{"compound": "CaYTeSe", "space_group": "R3m", "method": "r2SCAN+rVV10", "ε1 at 633 nm": 1.5, "imaginary part of the dielectric constant at a wavelength of 633 nm": 2.0}
{"compound": "Sc₄ZrNi", "space_group": "No. 123", "method": "r2SCAN", "ε1 at 633 nm": -3.4, "imaginary part of the dielectric constant at a wavelength of 633 nm": 12}